With DFT (PBE), we obtain for RhNi2Al3 (space group #164) a unit cell volume of 76.11 Å³, a number of atoms in the cell of 6 and a volume per atom of 12.69 Å³.
Calculations on L12 PdAu3 (space group #221) with EAM (force field) yield a unit cell volume (Z = 1) of 65.57 Å³ and a volume per atom of 16.39 Å³.
Calculations on Ca3Mg2Sb4 (space group #12) with r2SCAN+rVV10 yield a unit cell volume of 516.4 Å³ and a number of atoms in the cell of 18.
Calculations on VSi (space group Fm-3m) with DFT (PBEsol) yield a unit cell volume of 114.0 Å³ and a number of formula units Z of 4.
Calculations on MoI2 (space group Cmce) with HSEsol yield a unit cell volume of 2593 Å³ and a number of formula units Z of 24.
With DFT (PBE), we obtain for SrSnZrTiO6 (space group #216) a unit cell volume of 532.8 Å³ and a number of formula units Z of 4.
With r2SCAN meta-GGA, we obtain for TbNi3CuB (space group #191) a unit cell volume (Z = 2) of 148.8 Å³ and a volume per atom of 12.40 Å³.
With r2SCAN meta-GGA, we obtain for NbCrPd6 (space group #123) a unit cell volume (Z = 1) of 120.6 Å³.
Calculations on CrNiFe4O8 (space group #44) with PBE+U yield a unit cell volume of 313.3 Å³ and a number of atoms in the cell of 28.
Calculations on BiAsTe (space group #11) with DFT (PBE) yield a unit cell volume (Z = 2) of 189.8 Å³.
Calculations on pyrochlore cadmium pyroniobate with r2SCAN meta-GGA yield a unit cell volume of 1122 Å³, a number of formula units Z of 8 and a volume per atom of 12.75 Å³.
With r2SCAN+rVV10, we obtain for TiTaAl2 (space group #10) a unit cell volume of 66.74 Å³, a number of formula units Z of 1 and a volume per atom of 16.69 Å³.
With EAM (force field), we obtain for Fe2CoPt3 (space group #65) a unit cell volume (Z = 4) of 308.3 Å³.
With rev-vdW-DF2, we obtain for Sn2S3Se (space group #156) a unit cell volume of 286.2 Å³ and a number of formula units Z of 2.
With MACE-MPA-0 (a learned potential that was trained on PBE), at its own relaxed structure and not DFT's, we obtain for L12 CrPt3 a unit cell volume of 60.32 Å³ and a number of atoms in the cell of 4.
Calculations on YZnIn (space group #189) with DFT (PBEsol) yield a unit cell volume of 197.3 Å³ and a number of formula units Z of 3.
Calculations on LaHfRh2 (space group #123) with r2SCAN meta-GGA yield a unit cell volume (4 atoms) of 79.23 Å³.
Calculations on La5Pb2O12 (space group #12) with SevenNet-0 (machine-learned potential) yield a unit cell volume (38 atoms) of 635.7 Å³.
With PET-OMAD-S (machine-learned potential), we obtain for Ga2PAs (space group #156) a unit cell volume of 85.46 Å³ and a number of atoms in the cell of 4.
Calculations on Fe6Pt5Ni (space group #71) with MACE-MPA-0 (machine-learned potential) yield a unit cell volume (Z = 2) of 328.9 Å³.
With DFT-LDA, we obtain for PtAg2CuAl4 (space group #156) a unit cell volume of 122.6 Å³ and a number of atoms in the cell of 8.
With DFT-LDA, we obtain for PbSnCl6 (space group #51) a unit cell volume (Z = 2) of 417.1 Å³.
Calculations on Ba2Sr2O3 (space group Cmm2) with MACE-MPA-0 (machine-learned potential) yield a unit cell volume (14 atoms) of 422.0 Å³.
With r2SCAN+U, we obtain for Na2FeInO4 (space group P2/m) a unit cell volume (8 atoms) of 92.16 Å³ and a volume per atom of 11.52 Å³.
Calculations on Al6P3Sb2As (space group #6) with DFT (PBE) yield a unit cell volume (12 atoms) of 289.4 Å³ and a volume per atom of 24.11 Å³.
With OFR2, we obtain for Rb2SnBr2Cl4 (space group I4/mmm) a unit cell volume of 529.3 Å³, a number of atoms in the cell of 18 and a volume per atom of 29.40 Å³.
Calculations on Mg2NbN3 (space group #15) with DFT (PBEsol) yield a unit cell volume of 292.5 Å³ and a number of atoms in the cell of 24.
With PET-OMAD-S (machine-learned potential), we obtain for Ni4SiGe3 (space group #6) a unit cell volume of 102.3 Å³ and a number of formula units Z of 1.
With SevenNet-0 (machine-learned potential), we obtain for MnFePdNi (space group #99) a unit cell volume of 52.16 Å³ and a number of formula units Z of 1.
Calculations on CaPtCu2 (space group R3m) with PET-OMat-S (machine-learned potential) yield a unit cell volume (hexagonal axes, 12 atoms) of 232.6 Å³.
With r2SCAN meta-GGA, we obtain for Al2SbAs (space group #115) a unit cell volume of 104.3 Å³ and a number of atoms in the cell of 4.
With r2SCAN+U, we obtain for Zn4MnO5 (space group #119) a unit cell volume (Z = 6) of 724.2 Å³.